Computed values

r²SCAN gives NaCrSe2 (R-3m) a C11 of 119 GPa, a C12 of 28.4 GPa, a C13 of 28.1 GPa, a C33 of 79.5 GPa, a C44 of 29.6 GPa and a C14 of 9.7 GPa.

r²SCAN predicts that AuCu4Sn3 (Pmm2, orthorhombic) has a lattice constant a of 4.212 Å, a b of 4.989 Å and a lattice constant c of 6.866 Å.

r2SCAN + spin-orbit coupling predicts that holes in MgTiN2 (R-3m, rhombohedral) (remark: The undoped crystal's own electrons and holes change the coefficient by 10 μV/K or more up to 10¹⁸ per cm³ at 600 K and up to 10¹⁹ at 900 K, and the second set's often at heavier doping and lower temperature too. Those values hang on the gap, and on giving electrons and holes the same relaxation time. r2SCAN usually makes a gap too narrow. HSE06 gives these bands a gap of 1.27 eV) has a thermopower at 600 K for a doping level of 1e+18 cm⁻³ of 540 μV/K, a thermopower at 600 K for a doping level of 1e+19 cm⁻³ of 400 μV/K, a thermopower at 600 K for a doping level of 1e+20 cm⁻³ of 216 μV/K and a thermopower at 600 K for a doping level of 1e+21 cm⁻³ of 104 μV/K.

r²SCAN gives SrCu2Ga2Al (Cmcm, orthorhombic) an EFG Vzz (Al) of 1.23 ×10²¹ V/m², an aluminum electric field gradient (EFG) asymmetry parameter of 0.77, an abs(CQ) for Al of 4.37 MHz and a highest NQR transition frequency for Al of 1.20 MHz.

r2SCAN+rVV10 with HSE06 band edges gives Pnma SrRuO3(010) on Pnnm FeP2(101) (remark: this method failed a lab check: a barrier's change between two metals on one substrate) a Schottky barrier height for electrons of 0.534 eV and a Schottky barrier height for holes of 1.08 eV.

r²SCAN predicts that Sc3HfNi2 (Pmc21) has an EFG Vzz (Hf) of -7.42 ×10²¹ V/m², a hafnium electric field gradient (EFG) asymmetry parameter of 0.77, an abs(CQ) for Hf of 604 MHz and a highest NQR transition frequency for Hf of 121 MHz.

DD-RSH-CAM predicts that a substitutional W impurity at the Cd site (W(Cd)) in zinc blende cadmium(II) telluride (F-43m, cubic) has a zero-phonon line energy E_ZPL for capture of an electron by the defect with charge +2 of 1.18 eV, a Franck–Condon relaxation energy on electron trapping by the +2 charge state of 0.30 eV, a mean phonon energy ħω for electron capture at q = +2 of 15 meV, a lower bound on the Huang–Rhys factor S for electron capture in charge state +2 of 20.7, a classical activation energy for non-radiative electron capture by a centre of charge +2 of 0.64 eV and a PL peak position for radiative electron capture by the +2 charge state of 0.88 eV.

r2SCAN+rVV10 gives tetragonal BaNb4O6(001) on hexagonal BeO(10-10) a shortest distance across the interface of 1.73 Å and an interface dipole potential of -3.26 eV.

r2SCAN+D3(BJ) predicts that a nanosheet of NbW3S8 (Pm, monoclinic) (2L) has a cleavage energy Ecl of 0.52 J m-2.

r2SCAN+rVV10, harmonic predicts that La4ZnTe3 (Pm-3m) (element: Zn) has a r2SCAN wavenumber of the lowest Γ-point optical phonon (negative when imaginary) of 43 cm-1, a frequency of the top phonon branch at Γ at the r2SCAN level, ignoring LO-TO splitting of 156 cm-1, a lowest phonon frequency at cell-doubling wave vectors from r2SCAN (negative values denote imaginary modes) of 34 cm-1, a r²SCAN minimum phonon frequency (negative if imaginary, otherwise set to 0) of 0 cm-1, a maximum phonon frequency (r2SCAN) of 156 cm-1 and a phonon DOS centroid (r2SCAN) of 102 cm-1.

r2SCAN+rVV10 predicts that C8H16CuN2O5 (Pmmn, orthorhombic) has a ΔEf of -0.41 eV atom⁻¹.

WC predicts that K2NaFeF6 (Fm-3m, cubic) has a maximum spin magnetic moment on a single atom of 3.907 μB.